Simulation summary

Crystal  Space group  Theory  Unit-cell volume [Å³]  Number of formula units Z
HgPb5STe5  Cm  DFT (PBEsol)  912.8  2